Computed values

According to r²SCAN+rVV10, TlF (P4/nmm) has an elastic shear modulus of 12.2 GPa, a Young's modulus (Y) of 31.4 GPa, a Poisson ratio (ν) of 0.29, a ρ of 9.12 g/cm^3, a bulk modulus of 24.0 GPa and a universal anisotropy of 0.62. Measurements on TlF (Pbcm) find a density of 8.36 g/cm³ (293 K) and a bulk modulus of 19.1 GPa.
At the r²SCAN level, CaMn6Ge6 (No. 71) shows a mean Bader effective charge Q_B of Ca of 1.33 e, a mean Bader effective charge Q_B of Mn of 0.42 e and a mean Bader effective charge Q_B of Ge of -0.64 e.
According to r²SCAN, MgZr3Rh4 (No. 166) has a Zr 4d projected DOS at the Fermi level (states/eV per Zr atom) of 0.72 and a Rh 4d projected DOS at the Fermi level (states/eV per Rh atom) of 0.68.
At the HSE06 + SOC level, free holes in Ba2Y2O5 (No. 123) shows a largest ratio of power factor to scattering time at room temperature of 6.8 ×10¹⁰ W/(m K² s), a largest ratio of power factor to scattering time at 600 K of 27 ×10¹⁰ W/(m K² s) and a largest ratio of power factor to scattering time at 900 K of 45 ×10¹⁰ W/(m K² s).
At the r²SCAN level, NiGa4Al (No. 140) shows an elastic shear modulus of 59.0 GPa, a Young's modulus (Y) of 147 GPa, a Poisson ratio (ν) of 0.25, a ρ of 6.49 g/cm^3, a bulk modulus of 96.8 GPa and a universal anisotropy of 0.15.
At the r²SCAN+rVV10 with HSE06 band edges level, a film of stannite-type Cu2CdGeTe4(001) on cubic MgSe2(100) shows a valence-band edge of Cu2CdGeTe4 above that of MgSe2 of 0.78 eV and a conduction-band edge of Cu2CdGeTe4 above that of MgSe2 of -1.36 eV.
At the r²SCAN level, V3CrAl2 (No. 65) shows a mean atomic volume of 14.3 Å^3/atom.
According to r²SCAN, Y4NiAl (No. 216) has a Drude plasma frequency of 1.61 eV, a Fermi-surface rms average of v_F of 1.57 ×10⁵ m/s and a ρλ of 32.5 ×10⁻¹⁶ Ω m².
At the r²SCAN+rVV10 level, Y4AsTe3 (Cmmm) shows a bulk modulus K of 69 GPa.
According to r²SCAN+rVV10, hexagonal CdSe(10-10) with a tetragonal NbTe4(100) overlayer has a d_min (film–substrate) of 2.88 Å and an interface dipole (ID) of -0.42 eV.
At the r²SCAN level, Y23Ir20 (P-3m1) shows an area-averaged γ of the equilibrium crystal shape (ECS) of 0.89 J/m2, a largest {hkl} Wulff area fraction of 60 %, a flatness of the equilibrium crystal shape of 2.68, an elongation of the equilibrium crystal habit of 1, an ECS sphericity of 0.75 and an E_f of a 5 nm nanoparticle of -0.659 eV atom⁻¹.
According to HSE06, W2MoSiC4 (No. 156) has a min. optical phonon freq. at Γ (imag. as negative) of 37.46 cm^-1.
At the vdW-DF2 level, Hf2TiTe6 (No. 164) (+1% biaxial strain in the (0001) plane) shows a density of states within about 0.2 eV of the Fermi energy of 0.364 states/eV per atom.
At the r²SCAN level, Sc2MnPd5 (No. 55) shows a principal component of the electric field gradient at the scandium site of -0.59 ×10²¹ V/m², a scandium electric field gradient (EFG) asymmetry parameter of 0.48, an abs(C_Q) for Sc of 3.14 MHz, a highest-frequency Sc NQR line of 0.656 MHz, a principal component of the electric field gradient at the manganese site of 2.90 ×10²¹ V/m² and a manganese electric field gradient (EFG) asymmetry parameter of 0.46.
According to TM, PtPd3Ni4 (No. 139) has a density of states within about 0.2 eV of the Fermi energy of 1.310 states/eV per atom, a spin polarization P close to the Fermi level of -72.28 % and a maximum local spin moment of 0.803 μB.
At the r²SCAN level, ordered SnAs0.8P0.2 (No. 139) shows a Drude plasma frequency of 8.42 eV, a Fermi-surface rms average of v_F of 14.3 ×10⁵ m/s, a ρλ of 10.1 ×10⁻¹⁶ Ω m², a smallest principal plasma frequency of 7.81 eV, a ħω_p (max) of 8.70 eV and a figure of merit ρλ along the optimal transport axis of 9.51 ×10⁻¹⁶ Ω m².